{"compound": "ordered ZnSe₀.₅Te₀.₅", "space_group": "P3m1", "system": "Sb incorporated on the Zn sublattice (next to 1 Se and 3 Te), site fraction 1/18", "method": "PBEsol+D3(BJ)", "remark": "doubtful: it includes the strain energy of another functional's geometry", "energy of substitution [eV]": 2.8}
{"compound": "TlFe₂S₂", "space_group": "I4/mmm", "system": "Co incorporated on the Fe sublattice, site fraction 1/10", "method": "DFT-HSE06", "energy of substitution [eV]": -0.6}
{"compound": "InRh₇", "space_group": "Fm3̄m", "system": "Cd incorporated on the In sublattice, site fraction 1/4", "method": "SevenNet-0 (machine-learned potential)", "energy of substitution [eV]": 1.1}
{"compound": "AlGa₂PAs₂", "space_group": "C2", "system": "Pb incorporated on the Ga sublattice (next to 3 As and 1 P), site fraction 1/12", "method": "PET-OMat-S (machine-learned potential)", "energy of substitution [eV]": 1.6}